AuBiTe4 in P2/m, monoclinic by PBEsol -> unit-cell volume 179.7 Å³, number of formula units Z 1
half-Heusler ScNiBi by PBEsol -> conventional cell volume (Z = 4) 234.5 Å³, volume per atom 19.54 Å³
TaVGaC in P63mc, hexagonal by r2SCAN -> unit cell volume (Z = 2) 104.4 Å³
BaPtZn2Si in I4mm by HSE06 -> conventional cell volume 208.9 Å³, number of atoms in the cell 10, volume per atom 20.89 Å³
NaFeNbSe3 in P21/m, monoclinic by r2SCAN -> conventional cell volume (12 atoms) 252.4 Å³
Cu2(OH)3Cl in Pnma by r2SCAN -> volume of the unit cell 376.2 Å³, number of atoms in the cell 36
NaBa2Cu3S5 in C2/m by r2SCAN0 -> cell volume V (Z = 4) 942.0 Å³, volume per atom 21.41 Å³
PtAg2CuIn2 in P3m1, trigonal by r2SCAN -> unit cell volume 104.3 Å³, number of formula units Z 1
RbCuZrTe3 in Cmcm, orthorhombic by r2SCAN+rVV10 -> unit cell volume (Z = 4) 728.6 Å³
Be3HgS4 in P-43m by PBEsol -> volume of the unit cell (8 atoms) 133.1 Å³, volume per atom 16.64 Å³
Cs2Mg4Se3S in Amm2 by PBEsol -> cell volume 589.5 Å³, number of atoms in the cell 20, volume per atom 29.48 Å³
YRh(BO3)2 in C2/c, monoclinic by r2SCAN -> unit cell volume 385.2 Å³, number of atoms in the cell 40
ordered In0.5Ga0.5Te in P63mc, hexagonal by r2SCAN -> unit-cell volume (8 atoms) 277.0 Å³
KRu2P2 in I4/mmm, tetragonal by r2SCAN+rVV10 -> unit cell volume 196.7 Å³, number of formula units Z 2
MgLa2Y in P4mm by r2SCAN+D3(BJ) -> unit cell volume (4 atoms) 127.5 Å³
silver(I) chloride (AgCl) in P63mc, hexagonal by GFN1-xTB (tight binding) -> cell volume V (4 atoms) 110.7 Å³, volume per atom 27.69 Å³
Ti2TaW5 in C2/m, monoclinic by r2SCAN+SOC -> volume of the conventional unit cell (16 atoms) 257.9 Å³
SrAg2SiSSe3 in P1 by HSE06 -> conventional cell volume (Z = 1) 197.1 Å³
Al3P2Sb in Imm2 by PBEsol -> volume of the unit cell (12 atoms) 275.4 Å³
La2FeGaO6 in R-3, rhombohedral by r2SCAN -> cell volume V (hexagonal axes, Z = 3) 359.7 Å³
CsSrCl3 in P4/mbm by r2SCAN -> unit cell volume (10 atoms) 355.7 Å³
Sn2Si3C4Ge in P1, triclinic by PBE -> cell volume V 143.6 Å³, number of formula units Z 1, volume per atom 14.36 Å³
Ti5Ni6Al in Immm, orthorhombic by PBEsol -> unit cell volume (24 atoms) 309.2 Å³
DyCu2Al5 in Immm, orthorhombic by r2SCAN -> volume of the unit cell 265.9 Å³, number of atoms in the cell 16, volume per atom 16.62 Å³
LiAgC2N2 in R-3m, rhombohedral by PET-MAD-S 1.6 (machine-learned potential) -> unit cell volume (hexagonal axes) 257.0 Å³, number of atoms in the cell 18
Ta2Nb4Mo3W3 in Cm, monoclinic by HSEsol -> cell volume V 389.9 Å³, number of atoms in the cell 24
Mg3Hg2Te5 in R3m, rhombohedral by LDA -> volume of the conventional unit cell (hexagonal axes) 1002 Å³, number of formula units Z 3, volume per atom 33.42 Å³
body-centered tetragonal indium by PBE+D3 -> unit-cell volume (2 atoms) 53.10 Å³
hexagonal La2O3 in P-3m1 by MACE-MPA-0 (machine-learned potential) -> volume of the conventional unit cell 82.57 Å³, number of atoms in the cell 5
Fe2V2O7 in C2/c, monoclinic by r2SCAN -> conventional cell volume (Z = 4) 578.4 Å³
Cu3AuAg8 in C2/m, monoclinic by SOGGA -> cell volume V (Z = 2) 365.2 Å³, volume per atom 15.22 Å³
YPd6Sn in Fm-3m, cubic by r2SCAN -> volume of the conventional unit cell (32 atoms) 529.0 Å³, volume per atom 16.53 Å³